Computed values

Q: What does r2SCAN give for PrPtSb in F-43m?
A: The volume of the conventional unit cell (12 atoms) is 310.7 Å³.

Task: estimate the rVV10 result for Ta2CAs in R3m.
Answer: volume of the conventional unit cell (hexagonal axes) 176.6 Å³ and number of atoms in the cell 12